With r2SCAN meta-GGA, we obtain for FeAs2O6 [P-31m] a volume of the conventional unit cell (9 atoms) of 90.81 Å³. With r2SCAN+rVV10, we obtain for Pb11In6SnTe12I6 [Cm] a volume of the conventional unit cell of 2477 Å³ and a number of formula units Z of 2. Calculations on UAu2 [#65] with PET-OMat-S (machine-learned potential) yield a volume of the conventional unit cell of 124.0 Å³, a number of atoms in the cell of 6 and a volume per atom of 20.66 Å³. With r2SCAN+rVV10, we obtain for Sr2Sb3 [P21/c] a unit cell volume (40 atoms) of 1324 Å³. With PET-MAD-S 1.6 (machine-learned potential), we obtain for Be2Pb2As3P [#160] a cell volume V (hexagonal axes, 24 atoms) of 556.0 Å³. Calculations on SrCaTiZrO6 [F-43m] with DFT (PBE) yield a unit cell volume of 524.9 Å³ and a number of formula units Z of 4. Calculations on CaLaCuSSe2 [#63] with PET-MAD-S 1.6 (machine-learned potential) yield a unit cell volume (Z = 4) of 576.8 Å³. With DFT (PBEsol), we obtain for NbWSiC3 [#8] a unit-cell volume (Z = 2) of 147.1 Å³. With BEEF-vdW, we obtain for LaFeC [#129] a unit cell volume of 103.4 Å³ and a number of atoms in the cell of 6. Calculations on ZrTiWSi6 [P2] with r2SCAN meta-GGA yield a volume of the conventional unit cell (9 atoms) of 131.0 Å³ and a volume per atom of 14.56 Å³. Calculations on BaCa2Lu2O6 [#63] with r2SCAN meta-GGA yield a unit-cell volume (Z = 4) of 643.7 Å³. Calculations on TiNb3Al12 [Im-3m] with r2SCAN meta-GGA yield a unit cell volume (32 atoms) of 499.3 Å³. With GFN1-xTB (tight binding), we obtain for Ge5Si3 [#38] a cell volume V of 374.5 Å³, a number of formula units Z of 2 and a volume per atom of 23.41 Å³. Calculations on W5B21 [#176] with vdW-DF2 yield a volume of the unit cell (52 atoms) of 460.7 Å³. Calculations on KPt4As [#63] with r2SCAN meta-GGA yield a unit-cell volume of 481.0 Å³, a number of formula units Z of 4 and a volume per atom of 20.04 Å³. With WC, we obtain for HfZrB4 [#47] a cell volume V of 59.65 Å³ and a number of formula units Z of 1. Calculations on SrTiV2O8 [#164] with r2SCAN meta-GGA yield a volume of the conventional unit cell of 175.0 Å³ and a number of atoms in the cell of 12. Calculations on HfTeSe [P3m1] with rev-vdW-DF2 yield a unit cell volume of 82.38 Å³ and a number of atoms in the cell of 3. Calculations on GeSn2C2 [#160] with rev-vdW-DF2 yield a volume of the conventional unit cell (hexagonal axes, Z = 6) of 521.4 Å³. With DFT (PBEsol), we obtain for Na4TeO5 [I4] a unit cell volume (Z = 2) of 257.5 Å³. Calculations on barium titanium sulfide [#99] with MACE-MPA-0 (machine-learned potential) yield a volume of the conventional unit cell of 114.2 Å³ and a number of atoms in the cell of 5. With r2SCAN meta-GGA, we obtain for HfTa [#164] a volume of the unit cell (4 atoms) of 80.69 Å³. With HSE06 hybrid DFT, we obtain for In3Ga2P2As3 [#44] a unit cell volume of 502.3 Å³ and a number of atoms in the cell of 20. With r2SCAN+rVV10, we obtain for Tl5Te2I [#140] a volume of the unit cell (32 atoms) of 1098 Å³.